First-principles data

Task: estimate the r²SCAN+rVV10 result for La4SbAsS2 (P2/m).
Answer: calculated energy gap including spin-orbit interaction 0.00 eV